Computed values

| Crystal | Symmetry | Functional | Result |
|---|---|---|---|
| PuCaO4 | R-3m | r2SCAN+U | nearest-neighbour bond length d(Pu–O) 1.94 Å; nearest-neighbour bond length d(Ca–O) 2.39 Å |
| ordered AgBr0.75Cl0.25 | Pmmn | r2SCAN+rVV10 | nearest-neighbour bond length d(Ag–Cl) 2.56 Å; nearest-neighbour bond length d(Ag–Br) 2.66 Å |
| MgPb2O2Cl2 | C2/m | r2SCAN+rVV10 | nearest-neighbour bond length d(Mg–O) 1.98 Å; nearest-neighbour bond length d(Pb–O) 2.31 Å; nearest-neighbour bond length d(Mg–Cl) 2.59 Å |
| C5H2N4 | Pca21 | r2SCAN+rVV10 | nearest-neighbour bond length d(H–N) 1.02 Å; nearest-neighbour bond length d(C–N) 1.15 Å; shortest C–C bond length 1.40 Å |
| Zr2UK2S6 | C2/m | r2SCAN+rVV10 | nearest-neighbour bond length d(Zr–S) 2.61 Å; nearest-neighbour bond length d(U–S) 2.74 Å; nearest-neighbour bond length d(K–S) 3.10 Å |
| PaGaKCl6 | P-31c | r2SCAN+rVV10 | nearest-neighbour bond length d(Pa–Cl) 2.65 Å; nearest-neighbour bond length d(Ga–Cl) 2.97 Å; nearest-neighbour bond length d(K–Cl) 3.11 Å |
| ScNi12Sn3 | P4/mmm | DFT-r2SCAN | shortest Ni–Ni bond length 2.59 Å; nearest-neighbour bond length d(Ni–Sn) 2.60 Å; nearest-neighbour bond length d(Sc–Ni) 2.60 Å |
| ZrTm3K3S8 | R-3m | r2SCAN+rVV10 | nearest-neighbour bond length d(Zr–S) 2.60 Å; nearest-neighbour bond length d(Tm–S) 2.69 Å; nearest-neighbour bond length d(K–S) 3.15 Å |
| RhNb2Ta | P42/mmc | DFT-r2SCAN | shortest Nb–Nb bond length 2.55 Å; shortest Ta–Ta bond length 2.59 Å; nearest-neighbour bond length d(Nb–Rh) 2.87 Å |
| C18H10F2N2O4 | P21/c | r2SCAN+rVV10 | nearest-neighbour bond length d(H–O) 1.03 Å; nearest-neighbour bond length d(C–H) 1.08 Å; nearest-neighbour bond length d(C–O) 1.23 Å; nearest-neighbour bond length d(C–F) 1.34 Å; nearest-neighbour bond length d(C–N) 1.34 Å |
| RhSrAs2 | Imm2 | DFT-r2SCAN | nearest-neighbour bond length d(Rh–As) 2.44 Å; shortest As–As bond length 2.57 Å; nearest-neighbour bond length d(Sr–As) 3.16 Å |
| FrHBrCl | Pm | r2SCAN+rVV10 | nearest-neighbour bond length d(H–Cl) 1.42 Å; nearest-neighbour bond length d(H–Br) 1.90 Å; nearest-neighbour bond length d(Fr–Cl) 3.66 Å |
| CdRh2Th | P4/mmm | DFT-r2SCAN | nearest-neighbour bond length d(Rh–Cd) 2.93 Å; nearest-neighbour bond length d(Th–Rh) 2.93 Å |
| MnW5V6 | Immm | DFT-r2SCAN | nearest-neighbour bond length d(V–Mn) 2.63 Å; nearest-neighbour bond length d(V–W) 2.63 Å |
| NiSn3 | P63/m | DFT-r2SCAN | nearest-neighbour bond length d(Ni–Sn) 2.72 Å |
| PaTl2Te3O12 | R-3m | DFT-r2SCAN | nearest-neighbour bond length d(Te–O) 1.93 Å; nearest-neighbour bond length d(Pa–O) 2.17 Å; nearest-neighbour bond length d(Tl–O) 3.06 Å |
| ULiI6 | C2 | r2SCAN+rVV10 | nearest-neighbour bond length d(Li–I) 2.85 Å; nearest-neighbour bond length d(U–I) 2.90 Å |
| PrHg | Pm-3m | DFT-r2SCAN | nearest-neighbour bond length d(Pr–Hg) 3.33 Å |
| Rb6GeBr8 | R-3 | r2SCAN+rVV10 | nearest-neighbour bond length d(Ge–Br) 2.84 Å; nearest-neighbour bond length d(Rb–Br) 3.39 Å |
| Zr4PdAs | P4/mcc | DFT-r2SCAN | shortest As–As bond length 2.76 Å; shortest Pd–Pd bond length 2.76 Å; nearest-neighbour bond length d(Zr–As) 2.84 Å |
| PbSr2Si3O9 | P-1 | DFT-r2SCAN | nearest-neighbour bond length d(Si–O) 1.60 Å; nearest-neighbour bond length d(Pb–O) 2.34 Å; nearest-neighbour bond length d(Sr–O) 2.44 Å |
| TlLiCsBr3 | P21/m | r2SCAN+rVV10 | nearest-neighbour bond length d(Li–Br) 2.46 Å; nearest-neighbour bond length d(Tl–Br) 3.12 Å; nearest-neighbour bond length d(Cs–Br) 3.53 Å |
| WCs3F8 | I-42m | r2SCAN+U | nearest-neighbour bond length d(W–F) 1.99 Å; nearest-neighbour bond length d(Cs–F) 2.93 Å |
| MnCo2AuN | P4/mmm | DFT-r2SCAN | nearest-neighbour bond length d(Co–N) 1.92 Å; nearest-neighbour bond length d(Mn–N) 1.98 Å; nearest-neighbour bond length d(Mn–Au) 2.71 Å |
| Au2PtSb6 | P-31m | r2SCAN+rVV10 | nearest-neighbour bond length d(Pt–Sb) 2.72 Å; nearest-neighbour bond length d(Au–Sb) 2.76 Å |
| Sc3Y5 | Cmmm | DFT-r2SCAN | nearest-neighbour bond length d(Y–Sc) 3.40 Å; shortest Y–Y bond length 3.48 Å |
| AuCo2Ge4 | R-3m | DFT-r2SCAN | nearest-neighbour bond length d(Co–Ge) 2.38 Å; nearest-neighbour bond length d(Co–Au) 2.60 Å |
| Ag3Mg6Ba2 | P-62m | DFT-r2SCAN | nearest-neighbour bond length d(Mg–Ag) 2.81 Å; nearest-neighbour bond length d(Ba–Ag) 3.59 Å |
| C10H17Cl4N3V | P-1 | r2SCAN+rVV10 | nearest-neighbour bond length d(V–Cl) 2.32 Å |
| CuLa2Si | Amm2 | DFT-r2SCAN | nearest-neighbour bond length d(Cu–Si) 2.49 Å; nearest-neighbour bond length d(La–Cu) 3.09 Å; nearest-neighbour bond length d(La–Si) 3.15 Å |
| RuLa5Te2 | Pbam | r2SCAN+rVV10 | nearest-neighbour bond length d(La–Ru) 2.66 Å; nearest-neighbour bond length d(La–Te) 3.32 Å |
| Nb4Ta2Ti5 | C2/m | DFT-r2SCAN | nearest-neighbour bond length d(Ta–Nb) 2.76 Å; nearest-neighbour bond length d(Ti–Nb) 2.79 Å; shortest Ti–Ti bond length 2.84 Å |